[r2SCAN] orthorhombic BGaMg2O5 (Pbam): S_vib(50 K) = 2.7 J/(mol K), S_vib(100 K) = 17.1 J/(mol K), S_vib(200 K) = 68.4 J/(mol K), S_vib(298 K) = 119.7 J/(mol K), S_vib(600 K) = 242.1 J/(mol K), S_vib(1000 K) = 347.4 J/(mol K)